Simulation summary

ZrTi4C5 (C2/m) by DFT (r2SCAN) => unit cell volume 215.2 Å³, number of atoms in the cell 20